{"formula": "HgAgSI", "sg": "Pmma", "xc": "r2SCAN+rVV10 shifted to the HSE06 gap", "refractive index at 589 nm (along a)": 2.66, "refractive index at 589 nm (along b)": 2.52, "refractive index at 589 nm (along c)": 2.71}